Simulation summary

## V2AlC MAX phase in P63/mmc
PET-MAD-S 1.6 (machine-learned potential) results
cell volume per atom: 11.8 Å³ per atom

## Ba2In5Ga3 in P-4m2
r2SCAN meta-GGA results
L* (CIELAB colour): 82
a*: 0.00
yellowness (b*): -4
C*_ab: 4

## MnTmKTe3 in Cmcm
r2SCAN+rVV10 results
remark: 4f levels left out
convex hull distance ΔE_hull: 1 meV per atom
theoretical density: 5.55 g/cc
total moment (4f moments not included): 0.00 μB per formula unit
formation energy E_f calculated with spin–orbit coupling (SOC): -1.261 eV atom⁻¹

## Cu3MgGeTc3O12 in R3
r2SCAN+U results
theoretical density: 6.27 g/cc
E_hull (compound itself excluded from the hull): 85 meV per atom

## Cr2PdC in R3m
r2SCAN meta-GGA results
plasma frequency ω_p: 3.59 eV
root mean square (RMS) electron velocity on the Fermi surface: 3.20 ×10⁵ m/s
figure of merit ρ_0λ: 12.9 ×10⁻¹⁶ Ω m²
minimum unscreened plasma frequency: 3.08 eV
highest plasma frequency ω_p in any direction: 3.82 eV
figure of merit ρλ along the optimal transport axis: 11.4 ×10⁻¹⁶ Ω m²

## Nb6EuCs2Br18 in R-3
HSE06 hybrid DFT results
calculated bandgap: 1.28 eV

## Nb2SrO4 in Pbcm
r2SCAN meta-GGA results
enthalpy of formation: -2.89 eV atom⁻¹

## ordered Zr0.5Ti0.5Cr2 in F-43m
r2SCAN meta-GGA results
mean Bader charge on zirconium atoms: 1.23 e
mean Bader charge on titanium atoms: 1.17 e
mean Bader charge on chromium atoms: -0.60 e

## film of cubic BaO(100) on orthorhombic CuSbS2(001)
r2SCAN+rVV10 results
work of separation W_sep: 0.798 J/m2
closest atomic contact across the interface: 1.94 Å
interfacial dipole shift: -2.21 eV

## orthorhombic CaZrO3 in Pnma, interstitial Zr
r2SCAN with HSE06 band edges results
remark: further charges may be stable
N_unpaired (q = +4): 0.00
N_unpaired (q = +2): 0.00
N_unpaired (q = +1): 1

## La5CoGa2 in Pbam
r2SCAN meta-GGA results
DOS(E_F): 0.81 per eV per atom

## In2Hf6S in Fm-3m
r2SCAN meta-GGA results
mean Bader atomic volume of hafnium: 19.4 Å³
mean Bader atomic volume of indium: 28.2 Å³
mean Bader atomic volume of sulfur: 20.5 Å³

## Tl2KBr4 in P2/m
r2SCAN+rVV10 results
splitting between the top valence band and the next same-spin band: 0.58 eV

## stibnite (antimony sulfide), p-type carriers
r2SCAN + SOC results
peak τ-scaled power factor σS²/τ at 300 K: 11 ×10¹⁰ W/(m K² s)
peak τ-scaled power factor σS²/τ at 600 K: 25 ×10¹⁰ W/(m K² s)
peak τ-scaled power factor σS²/τ at 900 K: 38 ×10¹⁰ W/(m K² s)

## Mn2CuCsI8 in P-3
r2SCAN+U+rVV10 results
Cu quadrupolar coupling constant C_Q (absolute value): 1.90 MHz
highest pure quadrupole resonance frequency of copper: 0.949 MHz
principal EFG component V_zz at the Mn site: -0.58 ×10²¹ V/m²
EFG asymmetry parameter η at the Mn site: 0.00
Mn quadrupolar coupling constant C_Q (absolute value): 4.67 MHz
highest pure quadrupole resonance frequency of manganese: 1.40 MHz

## EuCa3N2I2 in P3m1
r2SCAN meta-GGA results
splitting between the top valence band and the next same-spin band: 0.00 eV
splitting between the highest spin-up and highest spin-down valence states: 1.98 eV

## Zn6CuPt5 in P2/m
r2SCAN meta-GGA results
enthalpy of formation: -0.56 eV atom⁻¹

## CoAl(110)/ZrC(001) interface
r2SCAN+rVV10 results
work of separation W_sep: 2.61 J/m2
adhesion energy W_ad (capped at twice the metal's surface energy): 2.61 J/m2
equilibrium contact angle: 91 degrees
interface spacing: 2.11 Å

## TaNb3AsP3 in Cm, at 20 GPa
r2SCAN meta-GGA results
unit-cell edge length a: 11.53 Å
b-axis length: 3.272 Å
c: 6.602 Å
theoretical density: 8.728 g/cc
mean NN distance: 2.474 Å
minimum first-shell coordination distance d_min of As: 2.528 Å

## BaRhAl6 in P4/mmm
r2SCAN meta-GGA results
spectral extent of optical hyperbolicity: 0.00 eV
⟨ε_2^inter⟩ (800–2500 nm): 34

## Sc4SiTeSe2 in P2/m
r2SCAN meta-GGA results
nearest-neighbour bond length d(Sc–Si): 2.66 Å
nearest-neighbour bond length d(Sc–Se): 2.69 Å
nearest-neighbour bond length d(Sc–Te): 2.88 Å

## InGe2TaO8 in I-4m2
r2SCAN meta-GGA results
mean Bader charge on indium atoms: 2.10 e
mean Bader charge on germanium atoms: 2.47 e
mean Bader charge on tantalum atoms: 3.10 e
mean Bader charge on oxygen atoms: -1.27 e

## Ba2Mg9In3 in C2/c
r2SCAN meta-GGA results
bulk resistivity times mean free path along the axis where the product is largest: 43.0 ×10⁻¹⁶ Ω m²

## barium magnesium carbonate in R-3, Li atom occupying a Mg lattice site
r2SCAN with HSE06 band edges results
remark: further charges may be stable
no-phonon line energy for electron trapping by the defect in charge state 0: 4.82 eV
lattice relaxation energy for electron capture by the 0 charge state: 1.30 eV
⟨ħω⟩ (e⁻ capture, initial q = 0): 84 meV
classical energy barrier to non-radiative electron capture by the defect in charge state 0: 2.37 eV
vertical emission energy for radiative electron capture by the 0 state: 3.52 eV
emission FWHM at 300 K for electron capture in charge state 0: 0.81 eV

## CuNi2MnN in P4/mmm
r2SCAN meta-GGA results
unscreened free-electron (Drude) plasma energy: 2.30 eV
smallest eigenvalue of the unscreened plasma frequency tensor: 2.24 eV
lowest plasmon frequency: 11.98 eV
solar absorptance of an opaque sample: 49 %
T_lum (film thickness 10 nm): 32 %
spectral extent of optical hyperbolicity: 0.00 eV

## Cu4Hf3Si6 in I4/mmm
r2SCAN meta-GGA results
imaginary part of the interband dielectric function at 0.5 eV: 45
imaginary part of the interband dielectric function at 0.75 eV: 49
imaginary part of the interband dielectric function at 1 eV: 37
imaginary part of the interband dielectric function at 1.25 eV: 29
imaginary part of the interband dielectric function at 1.5 eV: 30
imaginary part of the interband dielectric function at 2 eV: 24

## AcTc2O8I in P-3m1
r2SCAN meta-GGA results
in-plane (ab) electron effective mass: 1.4 m_e
effective mass of electrons along the crystallographic c axis: 3.3 m_e

## uranyl iodate in P21/c
r2SCAN shifted to the HSE06 gap + SOC results
principal refractive index at 589 nm (axis inclined 58° to c): 1.90
real part of the refractive index at 589 nm with the electric field 30° off the a axis: 2.07
refractive index along the b axis at 589 nm: 2.10

## ordered Sn0.25Ge0.25Si0.5 in I-42d
r2SCAN meta-GGA results
remark: signs depend on the cell's orientation
piezoelectric matrix element e14 (stress-charge form): 0.04 C m⁻²
piezoelectric matrix element e36 (stress-charge form): 0.02 C m⁻²

## MnPtTe4 in P2/m
DFT-LDA results
remark: not the ground state
total magnetic moment per atom: 0.34 μB/atom

## Li3Mg5PbSb3 in R3m
r2SCAN+rVV10 results
n(Pb 6s) per atom summed over filled states: 1.7
occupied Pb 6s band centre relative to the VBM: -9.13 eV
n(Pb 6p) per atom summed over filled states: 4.7
occupied Pb 6p band centre relative to the VBM: -2.14 eV
n(Sb 5s) per atom summed over filled states: 1.7
occupied Sb 5s band centre relative to the VBM: -9.70 eV

## ErAsSe in Pnma, at 600 K
r2SCAN meta-GGA results
cubic force at classical thermal amplitudes (% of harmonic): 24
percentage contribution of four-phonon processes to the scattering of heat-carrying phonons: 15
coherence contribution to lattice thermal conductivity in percent: 5